Simulation summary

Within r²SCAN, SrCaZnF₆ (P3̄1c, trigonal) is found to have a m_h (∥ ab) of 20 m₀ and a hole effective mass along [001] of 12 m₀.